Simulation summary

Q: What does r²SCAN+rVV10 give for C6H6Br2Cl2CuN4 (space group P21/c)?
A: The NV (300 K) is 2e+20 cm⁻³, the VB1–VB2 splitting in the spin channel of the VBM is 0.00 eV and the ΔE to VB top of opposite spin is 0.18 eV.

Q: What does r²SCAN+rVV10 give for P213 CoSi(110) on P-43n Ag3PO4(110)?
A: The shortest distance across the interface is 1.73 Å and the dipole-induced potential shift at the interface is 0.30 eV.

Q: What does r2SCAN meta-GGA give for GaO₄V (space group I-4)?
A: The ordinary refractive index is 1.665 and the refractive index for polarisation parallel to the c-axis is 1.680.

Q: What does r²SCAN+rVV10 give for Cs3LiCu2Br8 (space group P-3m1)?
A: The formation energy per atom is -1.28 eV/atom.

Task: estimate the r2SCAN meta-GGA result for B2 CeHg.
Answer: mean atoms-in-molecules (AIM) charge on Ce 1.31 e and mean atoms-in-molecules (AIM) charge on Hg -1.31 e

Q: What does r2SCAN meta-GGA give for F₆PdSr₂ (space group Cmce)?
A: The heat capacity per unit mass at constant volume and 298 K is 0.500 kJ/(kg K).

Q: What does r²SCAN+rVV10 give for AgScSe₄Sn (space group Imma)?
A: The Ag RMS displacement per axis at 0 K is 0.050 Å, the Sc RMS displacement per axis at 0 K is 0.052 Å, the Sn RMS displacement per axis at 0 K is 0.041 Å and the Se RMS displacement per axis at 0 K is 0.044 Å.

Q: What does r2SCAN meta-GGA give for CuF₂O₂Sr₂ (space group I4/mmm)?
A: The net magnetization is 0.00 μ_B/atom.

Task: estimate the r²SCAN with spin–orbit coupling result for holes in Ba2LaAg5S6 (space group C2/m).
Answer: maximum S²σ/τ at room temperature 4.1 ×10¹⁰ W/(m K² s), maximum S²σ/τ at 600 K 9.4 ×10¹⁰ W/(m K² s) and maximum S²σ/τ at 900 K 16 ×10¹⁰ W/(m K² s)

Task: estimate the r2SCAN meta-GGA result for Ir3Ag2Cu2 (space group I4mm).
Answer: calculated density 15.15 g/cm3, mean nearest-neighbor separation 2.652 Å, a-axis lattice constant 2.727 Å, c 27.12 Å and mean first-shell distance at the Ir site 2.693 Å

Q: What does PET-OMAD-S (machine-learned potential) give for In4GaP3As2 (space group Imm2)?
A: The volume per atom is 25.3 Å^3/atom.

Q: What does r2SCAN meta-GGA give for Cr₂K₃O₈Rb (space group P-3m1)?
A: The magnitude of the Cr quadrupole coupling constant is 2.61 MHz and the Cr NQR frequency ν_NQR (highest line) is 1.31 MHz.

Task: estimate the r2SCAN meta-GGA result for Pd₉ScV₂ (space group P4/mmm).
Answer: mean atoms-in-molecules (AIM) charge on Sc 1.66 e, mean atoms-in-molecules (AIM) charge on V 1.28 e and mean atoms-in-molecules (AIM) charge on Pd -0.47 e

Task: estimate the r²SCAN+U result for F₅Fe₆O₇ (space group C2) (for T = 600 K).
Answer: phonon thermal conductivity 3.4 W/m-K, κ_lat without phonon-isotope scattering 3.4 W/m-K, κ_lat (grain size 100 nm) 2.9 W/m-K, thermal diffusivity due to phonons 0.95 mm²/s, heat capacity at constant volume (Cv) 3.55 MJ/(m³ K) and anharmonic phonon linewidth as a percentage of phonon frequency (weighted by heat capacity) 4.8

Task: estimate the r²SCAN+rVV10 with HSE06 band edges result for the Cr₃C₂(001) (Pnma)/CeO₂(110) (Fm-3m) interface (remark: this method failed a lab check: a barrier's change between two metals on one substrate).
Answer: electron barrier height 0.73 eV and hole barrier height 2.75 eV

Task: estimate the r2SCAN meta-GGA result for nitratine (NNaO₃) (space group R-3c).
Answer: Na RMS displacement per axis at 298 K 0.138 Å, N RMS displacement per axis at 298 K 0.128 Å and O RMS displacement per axis at 298 K 0.161 Å

Task: estimate the r2SCAN meta-GGA result for BaCuPdSn₂ (space group P4/nmm).
Answer: L* (CIELAB colour) 81, a* (CIELAB colour) -2, colour coordinate b* 29 and CIELAB chroma C* 29

Q: What does r2SCAN meta-GGA give for V8Ir (space group I4/mmm)?
A: The computed SOC-corrected band gap is 0.00 eV.

Q: What does r2SCAN meta-GGA give for C₃MoV₂W (space group Cm)?
A: The optical absorption per unit volume of a small spherical particle in water between 400 and 700 nm is 12 μm²/μm³ and the optical absorption per unit volume of a small spherical particle in water between 700 and 1350 nm is 4.2 μm²/μm³.

Q: What does r²SCAN+U and HSE06 give for MgNiO₉Ti₃Zn (space group P3)?
A: The static dielectric constant is 19.1.

Task: estimate the r²SCAN with HSE06 band edges result for Cl_O in CaO₆V₂ (space group C2/m) (site multiplicity 4, Wyckoff letter i, coordinates 0.09, 0, 0.73).
Answer: (+1/0) thermodynamic transition level above the valence band edge 2.59 eV and (+1/0) thermodynamic transition level below the conduction band edge 1.91 eV

Task: estimate the r²SCAN+rVV10 result for CoHf₃O₁₆TaTi₃ (space group P1).
Answer: formation energy per atom -3.27 eV/atom

Q: What does r²SCAN+U give for CoCm₂(SO₄)₂(TeO₃)₂ (space group P-1)?
A: The valence-band hole effective mass at an angle of 2° to a is 5.4 mₑ and the hole effective mass at 15° from [01−1] is 22 mₑ.

Task: estimate the r2SCAN meta-GGA result for Ti5SbP2 (space group I4/mcm).
Answer: shear modulus 98.5 GPa, Young modulus 241 GPa, Poisson coefficient 0.22, calculated density 5.56 g/cm3, bulk modulus (K) 145 GPa and elastic anisotropy (universal index) 0.05

Q: What does r2SCAN meta-GGA give for BaB2S4 (space group P21/c) (at 300 K)?
A: The lattice thermal conductivity (κl) along [100] is 1.7 W/m-K, the phonon thermal conductivity along b is 2.3 W/m-K and the κph ∥ c is 3.1 W/m-K.

Q: What does Boltzmann equation in r²SCAN give for BLiO₂ (space group Pca2₁)?
A: The ratio of coherence conductivity κc to total lattice thermal conductivity κL at room temperature (BTE with the r2SCAN functional) is 3.00 %, the smallest principal value of the lattice thermal conductivity tensor at room temperature from the Boltzmann transport equation with r²SCAN is 24.86 W/m-K, the r2SCAN Boltzmann-equation mean phonon linewidth relative to frequency at room temperature is 0.70 % and the Tr(κL)/3 (r2SCAN, T = 300 K) is 26.2 W/m-K.

Q: What does r²SCAN+rVV10 with HSE06 band edges give for AlP(110) (F-43m) with a Ge₂ON₂(110) (Cmc2₁) overlayer?
A: The valence band offset of Ge₂ON₂ with respect to AlP is -1.69 eV and the conduction band offset of Ge₂ON₂ with respect to AlP is 0.499 eV.

Task: estimate the r2SCAN meta-GGA result for In₂SnSr₃ (space group Cmmm).
Answer: volume per atom 33.3 Å^3/atom

Task: estimate the r²SCAN+U result for CoFeP4O12 (space group C2/c).
Answer: band gap pressure coefficient -3.7 meV/GPa, computed volumetric deformation potential of the energy gap 0.23 eV, computed dE_g^dir/d ln V 0.24 eV, logarithmic volume derivative of the magnetic moment 0.00 and bulk modulus (K) 63.7 GPa

Task: estimate the r2SCAN meta-GGA result for AuBa₂RhSr₆ (space group Fm-3m).
Answer: net magnetization 0.07 μ_B/atom

Task: estimate the DFT-LDA result for AgSSb (space group C2/m) (external pressure of 6 GPa).
Answer: lowest ω_opt(Γ) (< 0 if imaginary) 55.01 cm-1

Q: What does r2SCAN meta-GGA give for CuFe₃Pt₄ (space group P4/mmm)?
A: The largest atom-resolved magnetic moment is 3.31 μ_B, the volume magnetization μ0M is 1.15 T, the absolute spin polarisation at the Fermi level is 50 % and the magnetic energy difference ΔE = E_other − EFM (lowest-energy other order) is 6 meV per magnetic atom.